DFT results

[anisotropic Eliashberg theory in r²SCAN] ScPtAl₂ (space group Cmcm): T_c (anisotropic Eliashberg, r2SCAN) = 0.0 K
[anisotropic Eliashberg theory in r²SCAN] Ni₃Be₂Si₄ (space group Imm2): T_c (anisotropic Eliashberg, r2SCAN) = 5.5 K